First-principles data

tetragonal Cs4TeSe (space group P4/mmm) by PET-OMAD-S (machine-learned potential) -> formation energy -1.06 eV per atom